{"formula": "Mg1 O8 S2 Zn1", "sg": "P2_1/c, No. 14", "case": "electron transport", "xc": "r2SCAN with spin–orbit coupling", "absolute Seebeck coefficient S(T = 600 K) at doping level N = 1e+18 cm⁻³ [μV/K]": -508, "absolute Seebeck coefficient S(T = 600 K) at doping level N = 1e+19 cm⁻³ [μV/K]": -312, "absolute Seebeck coefficient S(T = 600 K) at doping level N = 1e+20 cm⁻³ [μV/K]": -135}